Calculated properties

Crystal & Symmetry & Method & Real relative permittivity (n² − k²) at 633 nm & ε$_2$ at 633 nm \\
\hline
Sc$_2$La & P$\bar{3}$m1, no. 164 & r²SCAN & -11 & 22 \\
Pr1 Se1 Te2 & No. 63 & r2SCAN+rVV10 & -3.4 & 2.1 \\
Mn$_3$C$_2$ & R$\bar{3}$c, no. 167 & r²SCAN & 5.8 & 24 \\
Pt$_2$Pd$_6$W & C2/m, no. 12 & r²SCAN & -13 & 38 \\
GeTe & R-3m & r2SCAN+rVV10 & 21 & 16 \\
Sc4NiRh2Pd & R-3m & r²SCAN & -4.5 & 8.7 \\
SrIr2 & Fd-3m & r²SCAN & -14 & 37 \\
Ni$_9$La$_3$Si$_2$ & Immm, no. 71 & r²SCAN & -2.9 & 22 \\
Pd$_5$La$_3$ & Cmcm, no. 63 & r²SCAN & 4.3 & 16 \\
SnGa$_5$Ag & P4/mmm, no. 123 & r²SCAN & -36 & 22 \\
In$_3$Rh$_2$ & P$\bar{3}$m1, no. 164 & r²SCAN & -6.1 & 13 \\
CaPd7Te2 & I4/mmm & r²SCAN & 0.10 & 17 \\